Simulation summary

LaLu5Al2O12 [Cm] was studied in PBEsol, where its conventional cell volume equals 508.2 Å³ and its number of formula units Z equals 2.

Within r²SCAN+rVV10, Cd2Sn5O9Te2 [P1] is found to have a conventional cell volume (Z = 4) of 1309 Å³.

Within r²SCAN+D3(BJ), CsCdBiBr6 [P312, trigonal] is found to have a conventional cell volume of 365.9 Å³ and a number of formula units Z of 1.

Within HSE06, In3Al2As2NP2 [Cm] is found to have a conventional cell volume (Z = 2) of 436.0 Å³ and a volume per atom of 21.80 Å³.

SnSi4Ge2C [Pm, monoclinic] was studied in LDA, where its conventional cell volume (Z = 1) equals 149.6 Å³ and its volume per atom equals 18.70 Å³.

Ni2In-type Rb2S [P63/mmc] was studied in PBEsol, where its conventional cell volume equals 190.3 Å³ and its number of formula units Z equals 2.

Within HSE06, anti-ReO3 copper nitride is found to have a conventional cell volume (Z = 1) of 55.60 Å³ and a volume per atom of 13.90 Å³.

iridium trifluoride [R-3c, rhombohedral] was studied in LDA, where its conventional cell volume (hexagonal axes, Z = 6) equals 267.0 Å³.

Ta2Mo2C3 [R3m, rhombohedral] was studied in PBEsol, where its conventional cell volume (hexagonal axes, Z = 3) equals 242.2 Å³.

Within r²SCAN, strontium orthosilicate [P-3m1, trigonal] is found to have a conventional cell volume of 207.1 Å³, a number of atoms in the cell of 14 and a volume per atom of 14.79 Å³.

Within r²SCAN, Ta2Nb2As5P3 [P1, triclinic] is found to have a conventional cell volume of 208.3 Å³, a number of atoms in the cell of 12 and a volume per atom of 17.36 Å³.

In4AlSb5 [Imm2, orthorhombic] was studied in r²SCAN, where its conventional cell volume (20 atoms) equals 679.0 Å³ and its volume per atom equals 33.95 Å³.

Within LDA, CeCo3B2 [P6/mmm] is found to have a conventional cell volume of 62.40 Å³ and a number of atoms in the cell of 6.

Within HSE06, ferruccite (NaBF4) [Cmcm] is found to have a conventional cell volume of 295.7 Å³ and a number of formula units Z of 4.

Within r²SCAN+rVV10, Sn5SbTe4 [I4/mmm, tetragonal] is found to have a conventional cell volume (20 atoms) of 618.0 Å³.

Li2BeMo2O5 [Cm, monoclinic] was studied in r²SCAN+U, where its conventional cell volume (Z = 2) equals 190.0 Å³.

Within r²SCAN+rVV10, InGa3Se4 [P3m1] is found to have a conventional cell volume of 205.2 Å³ and a number of formula units Z of 1.

Within PBEsol, GaAl [R-3m, rhombohedral] (remark: doubtful: the k-mesh, or the interpolation on it, may be too coarse) is found to have a conventional cell volume (hexagonal axes) of 101.7 Å³ and a number of formula units Z of 3.

Ge2PbC3 [P3m1, trigonal] was studied in MACE-MPA-0 (machine-learned potential) (remark: doubtful: it relaxed to a cell whose proportions differ from the given one's by over 8%), where its conventional cell volume (6 atoms) equals 89.40 Å³ and its volume per atom equals 14.90 Å³.

Within r²SCAN, Ba2CrOsO6 [R3m, rhombohedral] is found to have a conventional cell volume (hexagonal axes) of 801.0 Å³ and a number of atoms in the cell of 60.

Within r²SCAN+U, CeTm2O4 [I4/mmm] is found to have a conventional cell volume of 195.0 Å³ and a number of atoms in the cell of 14.

Within MACE-MPA-0 (machine-learned potential), CaFeCoSiGe [P4mm, tetragonal] is found to have a conventional cell volume of 316.4 Å³, a number of formula units Z of 4 and a volume per atom of 15.82 Å³.

Sr2ZrAlO6 [Fm-3m] was studied in SCAN, where its conventional cell volume equals 496.7 Å³ and its number of formula units Z equals 4.

In3PAs2 [Immm, orthorhombic] was studied in r²SCAN, where its conventional cell volume equals 266.6 Å³, its number of formula units Z equals 2 and its volume per atom equals 22.22 Å³.